{"compound": "orthorhombic tungsten titanium vanadium oxide WTi2VO8", "space_group": "No. 65", "method": "MACE-MPA-0 (machine-learned potential)", "remark": "not the ground state", "conventional cell volume [Å³]": 267.5, "number of atoms in the cell": 24}
{"compound": "tetragonal magnesium chromium iridium carbide Mg2CrIr5C2", "space_group": "No. 127", "method": "GGA-PBE", "conventional cell volume (Z = 2) [Å³]": 262.2}
{"compound": "monoclinic NpO2Br", "space_group": "No. 11", "method": "r²SCAN+rVV10", "unit cell volume [Å³]": 162.5, "number of atoms in the cell": 8, "volume per atom [Å³]": 20.31}
{"compound": "trigonal LuCuTeSe", "space_group": "No. 156", "method": "r²SCAN", "unit-cell volume [Å³]": 100.4, "number of formula units Z": 1}
{"compound": "tetragonal LuNiSiN", "space_group": "No. 129", "method": "LDA", "conventional cell volume (8 atoms) [Å³]": 99.45}
{"compound": "Mg3Hg2Te5", "space_group": "I-4m2", "method": "r²SCAN", "cell volume V [Å³]": 689.0, "number of formula units Z": 2}
{"compound": "K2Cu2NiF6", "space_group": "C2/m", "method": "r²SCAN+U", "conventional cell volume (22 atoms) [Å³]": 323.6}
{"compound": "orthorhombic Hf2TeSe", "space_group": "No. 26", "method": "r²SCAN", "cell volume V [Å³]": 176.8, "number of formula units Z": 2}
{"compound": "monoclinic TiSnS3Se", "space_group": "No. 6", "method": "r²SCAN+D3(BJ)", "conventional cell volume (12 atoms) [Å³]": 265.6}
{"compound": "trigonal hafnium tantalum niobium carbide Hf3TaNb2C6", "space_group": "No. 164", "method": "PET-MAD-S 1.6 (machine-learned potential)", "unit-cell volume [Å³]": 140.9, "number of atoms in the cell": 12}
{"compound": "cubic cesium silver rhodium chloride Cs2AgRhCl6", "space_group": "No. 225", "method": "HSEsol", "volume of the conventional unit cell [Å³]": 1019, "number of formula units Z": 4}
{"compound": "monoclinic Sr4SeS5", "space_group": "No. 8", "method": "r²SCAN+D3(BJ)-ATM", "cell volume [Å³]": 517.7, "number of atoms in the cell": 20}
{"compound": "Y3Te2", "space_group": "R-3m", "method": "r²SCAN+rVV10", "volume of the unit cell (hexagonal axes, 15 atoms) [Å³]": 460.9}
{"compound": "cubic intermetallic YScW4", "space_group": "No. 216", "method": "r²SCAN", "volume of the conventional unit cell [Å³]": 459.8, "number of formula units Z": 4, "volume per atom [Å³]": 19.16}
{"compound": "BiGaO3", "space_group": "R3c", "method": "r²SCAN+rVV10", "conventional cell volume (hexagonal axes, 30 atoms) [Å³]": 359.7}
{"compound": "hexagonal CO2", "space_group": "No. 180", "method": "MACE-MPA-0 (machine-learned potential)", "cell volume (9 atoms) [Å³]": 77.60}
{"compound": "monoclinic Hf3S4Se2", "space_group": "No. 12", "method": "PET-MAD-S 1.6+D3(BJ) (machine-learned potential)", "unit cell volume [Å³]": 420.5, "number of atoms in the cell": 18}
{"compound": "tetragonal calcium gold germanide CaAu2Ge2", "space_group": "No. 139", "method": "r²SCAN", "volume of the conventional unit cell [Å³]": 204.5, "number of atoms in the cell": 10}
{"compound": "tetragonal perovskite PbTiO3", "method": "PW91", "unit-cell volume [Å³]": 69.71, "number of formula units Z": 1}
{"compound": "chrysoberyl (BeAl2O4)", "method": "r²SCANh", "cell volume (28 atoms) [Å³]": 225.7}
{"compound": "orthorhombic sodium palladium boride NaPd2B2", "space_group": "No. 70", "method": "GGA-PBE", "unit cell volume (Z = 8) [Å³]": 600.4}
{"compound": "CsTaCl6", "space_group": "C2/c", "method": "r²SCAN+rVV10", "unit-cell volume (Z = 4) [Å³]": 900.5, "volume per atom [Å³]": 28.14}
{"compound": "MnRu2Al", "space_group": "I4/mmm", "method": "GGA-PBEsol", "cell volume V [Å³]": 102.8, "number of atoms in the cell": 8, "volume per atom [Å³]": 12.84}
{"compound": "rhombohedral magnesium niobium oxide MgNb2O6", "space_group": "No. 146", "method": "r²SCAN", "unit cell volume (hexagonal axes, Z = 3) [Å³]": 330.5}